Simulation summary

Calculations on Sc$_{2}$AlN$_{3}$ [Immm, no. 71] with PET-OMat-S (machine-learned potential) yield a unit cell volume (12 atoms) of 127.2 Å³.